First-principles data

cesium potassium lanthanum iodide (CsK2LaI6) in R3 / r2SCAN+rVV10 / band centre from the valence band top (filled shells, La 4f) -0.44 eV / electrons per atom (filled shells, I 5p) 5.5 / band centre from the valence band top (filled shells, I 5p) -0.74 eV
lithium barium lanthanum bromide (LiBaLaBr6) in P-31c / r2SCAN+rVV10 / band centre from the valence band top (filled shells, Br 4p) -0.92 eV
lanthanum zirconium telluride (La2ZrTe5) in Pnma / r2SCAN+rVV10 / band centre from the valence band top (filled shells, Te 5s) -11.05 eV / electrons per atom (filled shells, Te 5p) 4.4 / band centre from the valence band top (filled shells, Te 5p) -2.69 eV
thallium mercury iodide (Tl4HgI6) in P4/mnc / r2SCAN+rVV10 / band centre from the valence band top (filled shells, I 5p) -1.57 eV
lanthanum silver indium selenide (La2AgInSe5) in Pnma / r2SCAN+rVV10 / band centre from the valence band top (filled shells, In 5s) -5.83 eV / electrons per atom (filled shells, In 5p) 1.6 / electrons per atom (filled shells, Se 4p) 4.6 / band centre from the valence band top (filled shells, Se 4p) -2.30 eV
K3InBi2 in Ibam / r2SCAN+rVV10 / band centre from the valence band top (filled shells, Bi 6s) -9.84 eV / electrons per atom (filled shells, Bi 6p) 4.1 / band centre from the valence band top (filled shells, Bi 6p) -0.94 eV
potassium thallium calcium chloride (K2TlCaCl6) in P21/c / r2SCAN+rVV10 / band centre from the valence band top (filled shells, Cl 3p) -2.48 eV
Ca3In2As4 in Pnnm / r2SCAN+rVV10 / band centre from the valence band top (filled shells, As 4p) -2.24 eV
rubidium lithium lanthanum sulfide (RbLiLa2S4) in Cmcm / r2SCAN+rVV10 / band centre from the valence band top (filled shells, S 3p) -1.17 eV
Rb2PuBr4Cl2 in C2/m / r2SCAN+U / band centre from the valence band top (filled shells, Br 4p) -1.04 eV / electrons per atom (filled shells, Cl 3p) 5.4 / band centre from the valence band top (filled shells, Cl 3p) -1.58 eV
cesium lithium protactinium selenide (Cs3LiPa3Se8) in R-3m / r2SCAN+rVV10 / band centre from the valence band top (filled shells, Se 4p) -2.96 eV
CdSb2S4 in C2/m / r2SCAN+rVV10 / band centre from the valence band top (filled shells, S 3p) -2.59 eV
rubidium cadmium neptunium telluride (RbCdNpTe3) in P21/m / r2SCAN+rVV10 / band centre from the valence band top (filled shells, Np 5f) -0.73 eV / electrons per atom (filled shells, Te 5s) 1.8 / band centre from the valence band top (filled shells, Te 5s) -10.97 eV / electrons per atom (filled shells, Te 5p) 4.8 / band centre from the valence band top (filled shells, Te 5p) -2.37 eV
cerium gold iodide (CeAuI5) in C2/c / r2SCAN+rVV10 / band centre from the valence band top (filled shells, I 5p) -1.58 eV
KTlBeCl4 in P21/m / r2SCAN+rVV10 / band centre from the valence band top (filled shells, Cl 3p) -1.55 eV